At the r²SCAN+U level, BiMnInO<sub>6</sub> [P-31c, trigonal] shows a bandgap pressure coefficient α<sub>P</sub> of 28.8 meV/GPa, a theoretical V(dE_g/dV) of -4.56 eV, a theoretical volume deformation potential of the minimum direct band gap of -4.90 eV, a volume dependence of the magnetic moment, ∂ln m/∂ln V of 0.38 and an inverse volume compressibility of 158 GPa.

At the r2SCAN meta-GGA level, Hf<sub>2</sub>Ti<sub>3</sub>Rh [R-3m, rhombohedral] shows a theoretical bandgap of 0.0 eV.

According to r²SCAN shifted to the HSE06 gap, BaAl2TiO6 [C2/c] has a zero-frequency electronic refractive index of 1.78, a high-frequency dielectric constant of 3.16, a real refractive index (589 nm) of 1.80, a Δn (long-wavelength limit) of 0.088, a birefringence (λ = 589 nm) of 0.092 and an Abbe number of 42.

At the r2SCAN meta-GGA level, La5AgSi3 [P-62m] shows a NN Ag–Ag separation of 2.85 Å, a first-neighbor distance r(La–Ag) of 3.11 Å, a first-neighbor distance r(La–Si) of 3.12 Å and a NN La–La separation of 3.15 Å.